First-principles data

formula, symmetry, case, functional, result
InSb2S4Cl, C2/m, element: Cl, "a learned potential, harmonic, on a structure that the potential relaxed and DFT didn't", "lowest optical phonon at Γ (negative if imaginary) by a learned potential 47 cm⁻¹; highest phonon at Γ without the LO shift by a learned potential 315 cm⁻¹; lowest phonon among the waves that double the cell (negative if imaginary) by a learned potential 23 cm⁻¹; most imaginary phonon (negative, or 0 if there is none) by a learned potential 0 cm⁻¹; top of the phonon spectrum by a learned potential 329 cm⁻¹; mean phonon frequency by a learned potential 176 cm⁻¹"
C1 Ga1 Ta1, No. 40, -, "a learned potential, harmonic, on a structure that the potential relaxed and DFT didn't", "lowest optical phonon at Γ (negative if imaginary) by a learned potential -24 cm⁻¹; highest phonon at Γ without the LO shift by a learned potential 668 cm⁻¹; lowest phonon among the waves that double the cell (negative if imaginary) by a learned potential -24 cm⁻¹; most imaginary phonon (negative, or 0 if there is none) by a learned potential -24 cm⁻¹; top of the phonon spectrum by a learned potential 713 cm⁻¹"